Al8Sr3Y (R3m) was studied in r²SCAN, where its number of 4d electrons per yttrium atom in filled states equals 2.2, its occupied Y 4d band center relative to the Fermi level equals -1.78 eV, its number of 3p electrons per aluminum atom in filled states equals 2.4 and its occupied Al 3p band center relative to the Fermi level equals -2.64 eV.

Ba4GdO12Pt3 (C2/m) was studied in r²SCAN, where its number of 5p electrons per barium atom in filled states equals 5.9, its occupied Ba 5p band center relative to the Fermi level equals -11.61 eV, its number of 5d electrons per gadolinium atom in filled states equals 1.4, its occupied Gd 5d band center relative to the Fermi level equals -3.22 eV, its number of 4f electrons per gadolinium atom in filled states equals 7.1 and its occupied Gd 4f band center relative to the Fermi level equals -2.46 eV.

Within r²SCAN, AgGe2S6Y (C2/c) is found to have a number of 3p electrons per sulfur atom in filled states of 4.6 and an occupied S 3p band centre relative to the VBM of -2.61 eV.

Within r²SCAN, MgRhZn2 (I4/mmm) is found to have a number of 4d electrons per rhodium atom in filled states of 8.9, an occupied Rh 4d band center relative to the Fermi level of -2.25 eV, a number of 3d electrons per zinc atom in filled states of 10 and an occupied Zn 3d band center relative to the Fermi level of -7.39 eV.

Sc2CuAu2ZnAl2 (P-4m2) was studied in r²SCAN, where its number of 3d electrons per scandium atom in filled states equals 2.1, its occupied Sc 3d band center relative to the Fermi level equals -2.54 eV, its number of 3d electrons per copper atom in filled states equals 9.7, its occupied Cu 3d band center relative to the Fermi level equals -3.28 eV, its number of 5d electrons per gold atom in filled states equals 9.5 and its occupied Au 5d band center relative to the Fermi level equals -5.70 eV.

LaAgZn2 (Pnma) was studied in r²SCAN, where its number of 5d electrons per lanthanum atom in filled states equals 2.8, its occupied La 5d band center relative to the Fermi level equals -1.96 eV, its number of 4f electrons per lanthanum atom in filled states equals 0.2, its occupied La 4f band center relative to the Fermi level equals -1.36 eV, its number of 4d electrons per silver atom in filled states equals 9.8 and its occupied Ag 4d band center relative to the Fermi level equals -4.95 eV.

Within r2SCAN+U, Cu5Mo4O30Sr10W (C2/m) is found to have a number of 3d electrons per copper atom in filled states of 9.1, an occupied Cu 3d band centre relative to the VBM of -3.37 eV, a number of 5d electrons per tungsten atom in filled states of 3.0, an occupied W 5d band centre relative to the VBM of -4.52 eV, a number of 4d electrons per molybdenum atom in filled states of 3.3 and an occupied Mo 4d band centre relative to the VBM of -4.53 eV.

Au2Sc3Sn3 (P-62m) was studied in r²SCAN, where its number of 3d electrons per scandium atom in filled states equals 1.9, its occupied Sc 3d band center relative to the Fermi level equals -2.27 eV, its number of 5d electrons per gold atom in filled states equals 9.6, its occupied Au 5d band center relative to the Fermi level equals -5.46 eV, its number of 5s electrons per tin atom in filled states equals 1.5 and its occupied Sn 5s band center relative to the Fermi level equals -7.68 eV.